We ran r2SCAN+rVV10 on InSnSb in Cm and found that its unit cell volume (Z = 4) is 328.6 Å³ and its volume per atom is 27.38 Å³.